Simulation summary

Within r2SCAN + SOC, holes in AgBa4O12Sb3 [#229] (remark: The undoped crystal's own electrons and holes change the coefficient by 10 μV/K or more up to 10¹⁹ per cm³ at 600 K and up to 10²⁰ at 900 K, and the second set's often at heavier doping and lower temperature too. Those values, of which some even have their sign reversed, hang on the gap, and on giving electrons and holes the same relaxation time. r2SCAN usually makes a gap too narrow. HSE06 gives these bands a gap of 1.23 eV) is found to have a highest power factor over relaxation time (with a coefficient of at least 100 microvolt per K, 300 K) of 12 ×10¹⁰ W/(m K² s).